4H-silicon carbide, $\mathrm{F_{C}}$-$\mathrm{B_{C}}$ complex; DFT-r2SCAN; binding energy E$_{b}$ (positive = bound) for $\mathrm{B_{C}}^{-1}$ + $\mathrm{F_{C}}^{+3}$ ⇌ ($\mathrm{B_{C}}$-$\mathrm{F_{C}}$)$^{+2}$: 1.59 eV; binding energy E$_{b}$ (positive = bound) for $\mathrm{B_{C}}^{-1}$ + $\mathrm{F_{C}}^{+1}$ ⇌ ($\mathrm{B_{C}}$-$\mathrm{F_{C}}$)$^{0}$: 0.88 eV
ordered Hf$_{0.5}$Zr$_{0.5}$O$_{2}$ in Pc, $\mathrm{Y_{Hf}}$-$\mathrm{Ta_{Hf}}$ complex, an ordered alloy; DFT-HSE06; binding energy E$_{b}$ (positive = bound) for Fermi energy at mid-gap: 0.23 eV; binding energy E$_{b}$ (positive = bound) for neutral pair from neutral constituents: 4.27 eV
cuprite copper(I) oxide, $\mathrm{H_{i}}$-$\mathrm{Vac_{Cu}}$ complex; DFT-HSE06 (remark: the host may rearrange around v_Cu(0)); binding energy E$_{b}$ (positive = bound) for Fermi energy at the valence band edge: 2.32 eV; binding energy E$_{b}$ (positive = bound) for neutral pair from neutral constituents: 3.01 eV
tetragonal hafnium silicate (HfSiO$_{4}$) in I4$_{1}$/amd, $\mathrm{F_{O}}$-$\mathrm{Al_{Si}}$ complex; PBE0 (remark: Al_Si–F_O(-2) has rearranged away from the named sites; the host may rearrange around Al_Si–F_O(-2); the host may rearrange around F_O(-1)); binding energy E$_{b}$ (positive = bound) for $\mathrm{Al_{Si}}^{-1}$ + $\mathrm{F_{O}}^{-1}$ ⇌ ($\mathrm{Al_{Si}}$-$\mathrm{F_{O}}$)$^{-2}$: -0.73 eV
monoclinic ZrO2 in P21/c, Ge on Zr's site next to Nb on Zr's site; DFT-HSE06; binding energy E$_{b}$ (positive = bound) for $\mathrm{Ge_{Zr}}^{+1}$ + $\mathrm{Nb_{Zr}}^{+1}$ ⇌ ($\mathrm{Ge_{Zr}}$-$\mathrm{Nb_{Zr}}$)$^{+2}$: 0.00 eV; binding energy E$_{b}$ (positive = bound) for $\mathrm{Ge_{Zr}}^{0}$ + $\mathrm{Nb_{Zr}}^{+1}$ ⇌ ($\mathrm{Ge_{Zr}}$-$\mathrm{Nb_{Zr}}$)$^{+1}$: 0.24 eV; binding energy E$_{b}$ (positive = bound) for $\mathrm{Ge_{Zr}}^{-2}$ + $\mathrm{Nb_{Zr}}^{+1}$ ⇌ ($\mathrm{Ge_{Zr}}$-$\mathrm{Nb_{Zr}}$)$^{-1}$: 0.50 eV; binding energy E$_{b}$ (positive = bound) for $\mathrm{Ge_{Zr}}^{-2}$ + $\mathrm{Nb_{Zr}}^{0}$ ⇌ ($\mathrm{Ge_{Zr}}$-$\mathrm{Nb_{Zr}}$)$^{-2}$: 0.12 eV; binding energy E$_{b}$ (positive = bound) for $\mathrm{Ge_{Zr}}^{-2}$ + $\mathrm{Nb_{Zr}}^{-1}$ ⇌ ($\mathrm{Ge_{Zr}}$-$\mathrm{Nb_{Zr}}$)$^{-3}$: -0.19 eV
silicon (Si), $\mathrm{Li_{i}}$-$\mathrm{Ga_{Si}}$ complex; DFT-r2SCAN; binding energy E$_{b}$ (positive = bound) for $\mathrm{Ga_{Si}}^{-1}$ + $\mathrm{Li_{i}}^{+1}$ ⇌ ($\mathrm{Ga_{Si}}$-$\mathrm{Li_{i}}$)$^{0}$: 0.57 eV
α-quartz GeO2 in P3121, Al on Ge's site next to Al on Ge's site; PBE0; binding energy E$_{b}$ (positive = bound) for $\mathrm{Al_{Ge}}^{-1}$ + $\mathrm{Al_{Ge}}^{0}$ ⇌ ($\mathrm{Al_{Ge}}$-$\mathrm{Al_{Ge}}$)$^{-1}$: 0.59 eV; binding energy E$_{b}$ (positive = bound) for $\mathrm{Al_{Ge}}^{-1}$ + $\mathrm{Al_{Ge}}^{-1}$ ⇌ ($\mathrm{Al_{Ge}}$-$\mathrm{Al_{Ge}}$)$^{-2}$: -1.05 eV
zircon-type ZrSiO$_{4}$, $\mathrm{P_{Si}}$-$\mathrm{F_{O}}$ complex; DFT-r2SCAN (remark: the host may rearrange around F_O(-1)); binding energy E$_{b}$ (positive = bound) for $\mathrm{F_{O}}^{-1}$ + $\mathrm{P_{Si}}^{+1}$ ⇌ ($\mathrm{F_{O}}$-$\mathrm{P_{Si}}$)$^{0}$: 1.99 eV
monoclinic IGZO (InGaZnO$_{4}$) in P2/m, $\mathrm{Mg_{Zn}}$-$\mathrm{Ga_{Zn}}$ complex, an ordered alloy; DFT-r2SCAN; binding energy E$_{b}$ (positive = bound) for $\mathrm{Ga_{Zn}}^{+1}$ + $\mathrm{Mg_{Zn}}^{0}$ ⇌ ($\mathrm{Ga_{Zn}}$-$\mathrm{Mg_{Zn}}$)$^{+1}$: 0.01 eV
cubic BAs in F-43m, As on B's site next to Si on B's site; DFT-HSE06; binding energy E$_{b}$ (positive = bound) for Fermi energy at the valence band edge: -0.90 eV; binding energy E$_{b}$ (positive = bound) for Fermi energy at mid-gap: -0.42 eV; binding energy E$_{b}$ (positive = bound) for Fermi energy at the conduction band edge: 0.60 eV; binding energy E$_{b}$ (positive = bound) for neutral pair from neutral constituents: 0.36 eV
sapphire (aluminum oxide), $\mathrm{Ge_{Al}}$-$\mathrm{C_{Al}}$ complex; DFT-r2SCAN (remark: C_Al–Ge_Al(-2) has rearranged away from the named sites; the host may rearrange around C_Al–Ge_Al(-2)); binding energy E$_{b}$ (positive = bound) for $\mathrm{C_{Al}}^{-1}$ + $\mathrm{Ge_{Al}}^{-1}$ ⇌ ($\mathrm{C_{Al}}$-$\mathrm{Ge_{Al}}$)$^{-2}$: 1.95 eV
zinc oxide (ZnO), $\mathrm{Na_{Zn}}$-$\mathrm{F_{O}}$ complex; PBE0 (remark: a level of Na_Zn may be missing); binding energy E$_{b}$ (positive = bound) for $\mathrm{F_{O}}^{+1}$ + $\mathrm{Na_{Zn}}^{-1}$ ⇌ ($\mathrm{F_{O}}$-$\mathrm{Na_{Zn}}$)$^{0}$: 0.95 eV